Task: estimate the r2SCAN+rVV10 result for intermetallic BaIrGa in P4/nmm.
Answer: wavelength of the reflectance dip 530 nm and dip reflectivity R_dip 42 %

Q: What does DFT (r2SCAN) give for Ag2PdPt3S8 in P2/m (at 300 K)?
A: The median free path of the heat carriers is 81 nm, the median phonon group velocity (heat-carrying modes) is 2.0 km/s and the median phonon scattering time for heat-carrying modes is 33 ps.

Q: What does r2SCAN+rVV10 give for CeAg3I8 in R-3m?
A: The total DOS at the Fermi energy calculated with SOC is 0.94 per eV per atom.

Q: What does r2SCAN+rVV10 give for Rb3KPo2 in P-4m2?
A: The calculated direct gap Eg^dir is 1.83 eV and the calculated band gap with SOC is 1.27 eV.